{"formula": "LiNiSnO4", "sg": "Imma, #74", "xc": "r2SCAN+U", "convex hull distance ΔE_hull [meV/atom]": 40, "theoretical density [g cm⁻³]": 5.36, "formation energy E_f calculated with spin–orbit coupling (SOC) [eV per atom]": -1.664}
{"formula": "CsRbTiBr6", "sg": "P312, #149", "xc": "r2SCAN+rVV10", "convex hull distance ΔE_hull [meV/atom]": 129, "energy of cohesion [eV per atom]": 3.32, "theoretical density [g cm⁻³]": 3.38}
{"formula": "BaTe2", "sg": "Pnma", "xc": "r2SCAN+rVV10", "convex hull distance ΔE_hull [meV/atom]": 6, "energy of cohesion [eV per atom]": 3.84, "theoretical density [g cm⁻³]": 5.96, "formation energy E_f calculated with spin–orbit coupling (SOC) [eV per atom]": -1.423}
{"formula": "BaCrSe2F", "sg": "P2_1/m, #11", "xc": "r2SCAN", "convex hull distance ΔE_hull [meV/atom]": 31, "energy of cohesion [eV per atom]": 4.42, "theoretical density [g cm⁻³]": 5.28}
{"formula": "Sr2MnAsO6", "sg": "I4/m, #87", "xc": "r2SCAN+U", "convex hull distance ΔE_hull [meV/atom]": 99, "theoretical density [g cm⁻³]": 5.80}
{"formula": "Ba2NpZrO6", "sg": "C2/m, #12", "xc": "r2SCAN", "convex hull distance ΔE_hull [meV/atom]": 11, "energy of cohesion [eV per atom]": 6.62, "theoretical density [g cm⁻³]": 7.28, "formation energy E_f calculated with spin–orbit coupling (SOC) [eV per atom]": -3.506}
{"formula": "Cs3LaY2Se6", "sg": "C2/m, #12", "xc": "r2SCAN+rVV10", "convex hull distance ΔE_hull [meV/atom]": 5, "energy of cohesion [eV per atom]": 4.68, "theoretical density [g cm⁻³]": 4.95}
{"formula": "ZnMnF5", "sg": "C2/c", "xc": "r2SCAN+U", "convex hull distance ΔE_hull [meV/atom]": 34, "theoretical density [g cm⁻³]": 4.04}
{"formula": "C7H5NOS", "sg": "P-1, #2", "xc": "r2SCAN+rVV10", "convex hull distance ΔE_hull [meV/atom]": 216, "energy of cohesion [eV per atom]": 5.20, "theoretical density [g cm⁻³]": 1.60}
{"formula": "CsK2GaBi2", "sg": "Ibam, #72", "xc": "r2SCAN+rVV10", "convex hull distance ΔE_hull [meV/atom]": 44, "energy of cohesion [eV per atom]": 2.23, "theoretical density [g cm⁻³]": 4.60, "formation energy E_f calculated with spin–orbit coupling (SOC) [eV per atom]": -0.431}
{"formula": "Cs3NbF6", "sg": "P-1, #2", "xc": "r2SCAN", "convex hull distance ΔE_hull [meV/atom]": 40, "energy of cohesion [eV per atom]": 4.41, "theoretical density [g cm⁻³]": 4.49}
{"formula": "RbEu2I5", "sg": "P21/c", "xc": "r2SCAN+rVV10", "convex hull distance ΔE_hull [meV/atom]": 0.0, "energy of cohesion [eV per atom]": 3.46, "theoretical density [g cm⁻³]": 5.42, "formation energy E_f calculated with spin–orbit coupling (SOC) [eV per atom]": -1.825}
{"formula": "KNiTiS3", "sg": "P2_1/m, #11", "xc": "r2SCAN", "convex hull distance ΔE_hull [meV/atom]": 0.0, "energy of cohesion [eV per atom]": 4.48, "theoretical density [g cm⁻³]": 3.28}
{"formula": "BaCaTa2O7", "sg": "Immm, #71", "xc": "r2SCAN", "convex hull distance ΔE_hull [meV/atom]": 0.0, "energy of cohesion [eV per atom]": 6.95, "theoretical density [g cm⁻³]": 7.00, "formation energy E_f calculated with spin–orbit coupling (SOC) [eV per atom]": -3.322}
{"formula": "Li2TlLaO4", "sg": "I-42m, #121", "xc": "r2SCAN", "convex hull distance ΔE_hull [meV/atom]": 40, "energy of cohesion [eV per atom]": 4.70, "theoretical density [g cm⁻³]": 6.75, "formation energy E_f calculated with spin–orbit coupling (SOC) [eV per atom]": -2.126}
{"formula": "CsAcPo2", "sg": "R-3m, #166", "xc": "r2SCAN+rVV10", "convex hull distance ΔE_hull [meV/atom]": 0.0, "energy of cohesion [eV per atom]": 3.90, "theoretical density [g cm⁻³]": 6.71, "formation energy E_f calculated with spin–orbit coupling (SOC) [eV per atom]": -1.434}
{"formula": "K2LiGaSb2", "sg": "Ibam, #72", "xc": "r2SCAN+rVV10", "convex hull distance ΔE_hull [meV/atom]": 0.0, "energy of cohesion [eV per atom]": 2.63, "theoretical density [g cm⁻³]": 3.73, "formation energy E_f calculated with spin–orbit coupling (SOC) [eV per atom]": -0.611}
{"formula": "Na4YbSi2Te6", "sg": "C2", "xc": "r2SCAN+rVV10", "convex hull distance ΔE_hull [meV/atom]": 0.0, "energy of cohesion [eV per atom]": 3.33, "theoretical density [g cm⁻³]": 4.65, "formation energy E_f calculated with spin–orbit coupling (SOC) [eV per atom]": -0.902}
{"formula": "TlPbMnBr5", "sg": "C2/c, #15", "xc": "r2SCAN+U+rVV10", "convex hull distance ΔE_hull [meV/atom]": 86, "theoretical density [g cm⁻³]": 5.08, "formation energy E_f calculated with spin–orbit coupling (SOC) [eV per atom]": -0.978}
{"formula": "BiMgZnO4", "sg": "Imma, #74", "xc": "r2SCAN", "convex hull distance ΔE_hull [meV/atom]": 128, "energy of cohesion [eV per atom]": 4.07, "theoretical density [g cm⁻³]": 6.78, "formation energy E_f calculated with spin–orbit coupling (SOC) [eV per atom]": -1.596}
{"formula": "NbAsO4", "sg": "P2_1, #4", "xc": "r2SCAN", "convex hull distance ΔE_hull [meV/atom]": 40, "energy of cohesion [eV per atom]": 5.62, "theoretical density [g cm⁻³]": 3.87}
{"formula": "calcium nitride chloride", "sg": "R-3m, #166", "xc": "r2SCAN", "convex hull distance ΔE_hull [meV/atom]": 0.0, "energy of cohesion [eV per atom]": 4.39, "theoretical density [g cm⁻³]": 2.84}
{"formula": "Rb3LiPa2Te6", "sg": "C2/m, #12", "xc": "r2SCAN+rVV10", "convex hull distance ΔE_hull [meV/atom]": 15, "energy of cohesion [eV per atom]": 3.96, "theoretical density [g cm⁻³]": 5.49, "formation energy E_f calculated with spin–orbit coupling (SOC) [eV per atom]": -1.222}
{"formula": "TeSe3O", "sg": "P1", "xc": "r2SCAN+rVV10", "convex hull distance ΔE_hull [meV/atom]": 111, "energy of cohesion [eV per atom]": 2.92, "theoretical density [g cm⁻³]": 4.94, "formation energy E_f calculated with spin–orbit coupling (SOC) [eV per atom]": -0.222}